the study of a defect (r2SCAN+rVV10, along one configuration coordinate) gives substitutional Ga on the Sn site (Ga_Sn) in HfSn2S6 (hafnium tin sulfide) in P-31m, #162 (remark: relaxed again to a c axis 13% shorter than its try's) a room-temperature width of the acceptor's emission band of 0.47 eV and a defect's Huang-Rhys factor of 30.7.